First-principles data

- AlAuY2 in Fm-3m, #225: r2SCAN, from the optical spectrum ωp,intra 4.11 eV
- S5Sn4 in I4/m, #87: r2SCAN+rVV10, from the optical spectrum ωp,intra 3.73 eV
- AlBiLaO4Sr2 in P4/nmm, #129: r2SCAN, from the optical spectrum ωp,intra 3.75 eV
- HfTaN in P4/nmm, wavelength: 555, thickness: 200: PBEsol, from the optical spectrum ωp,intra 5.32 eV